DFT results

| Formula | Space group | Theory | Distance to the convex hull [meV/atom] | Crystallographic density D_x [g/cm³] |
|---|---|---|---|---|
| ZnMnO3 | Pnma | r2SCAN+U | 88 | 5.01 |